DFT results

When fcc Ba is calculated with GGA-PBEsol, the density ρ is 3.911 g/cm³, the nearest-neighbor distance averaged over all atoms is 4.353 Å, the cell parameter a is 6.156 Å and the average of the 12 shortest interatomic distances from the Ba site is 4.353 Å. Measurements on Ba (bcc, Im-3m) find a density of 3.59 g/cm³ (293 K, X-ray diffraction).
We ran r2SCAN+D4 on triclinic (C4H4N2)(C2Cl2) (P-1, no. 2) and found that its density ρ is 1.57 g/cm³ and its energy above the convex hull of competing phases is 528 meV/atom.
When tetragonal Li2MgHfO4 (I-4m2, no. 119) is calculated with r²SCAN, the density ρ is 5.95 g/cm³, the energy above the convex hull of competing phases is 13 meV/atom and the atomisation energy per atom is 5.81 eV atom⁻¹.
We ran r²SCAN on tetragonal Ti5CuSb2 (I4/mcm, no. 140) and found that its density ρ is 6.55 g/cm³, its energy above the convex hull of competing phases is 19 meV/atom, its atomisation energy per atom is 4.49 eV atom⁻¹ and its density of states at the Fermi level is 0.91 per eV per atom.
When monoclinic Li2MoO4 (C2/c, no. 15) is calculated with r2SCAN+rVV10, the density ρ is 4.20 g/cm³, the energy above the convex hull of competing phases is 33 meV/atom and the atomisation energy per atom is 5.25 eV atom⁻¹. In the lab, Li2MoO4 (R-3) shows a density of 3.03 g/cm³ (single crystal).
When CsReO4 (Pnma) is calculated with r2SCAN+rVV10, the density ρ is 5.48 g/cm³, the energy above the convex hull of competing phases is -196 meV/atom and the atomisation energy per atom is 5.43 eV atom⁻¹. In experiments on it, the density is 4.99 g/cm³ (orthorhombic H0_4).
When cubic Ca4TeSe3 (Pm-3m, no. 221) is calculated with GGA-PBEsol, the density ρ is 4.059 g/cm³, the nearest-neighbor distance averaged over all atoms is 2.994 Å, the cell parameter a is 5.988 Å, the mean separation ⟨d⟩ between selenium and its 6 closest neighbors is 2.994 Å and the mean separation ⟨d⟩ between tellurium and its 6 closest neighbors is 2.994 Å.
When hexagonal CaHgC4 (P6/mmm, no. 191) is calculated with r²SCAN, the density ρ is 5.56 g/cm³, the energy above the convex hull of competing phases is 17 meV/atom, the atomisation energy per atom is 5.68 eV atom⁻¹ and the density of states at the Fermi level is 0.21 per eV per atom.
When rhombohedral Cs2Cr3TiO12 (R32, no. 155) is calculated with r²SCAN, the density ρ is 3.77 g/cm³, the energy above the convex hull of competing phases is 29 meV/atom and the atomisation energy per atom is 4.97 eV atom⁻¹.
We ran vdW-DF3-opt2 on tetragonal SbOI (P4/nmm, no. 129) and found that its density ρ is 6.33 g/cm³ and its energy above the convex hull of competing phases is 17 meV/atom.
We ran r²SCAN on monoclinic Mn(NH3)S (P21/m, no. 11) and found that its density ρ is 2.12 g/cm³, its energy above the convex hull of competing phases is -7 meV/atom and its atomisation energy per atom is 3.60 eV atom⁻¹.
We ran r²SCAN on tetragonal ScFeC2 (P4/nmm, no. 129) (spin-paired calculation) and found that its density ρ is 5.16 g/cm³, its atomisation energy per atom is 6.18 eV atom⁻¹ and its density of states at the Fermi level is 0.72 per eV per atom.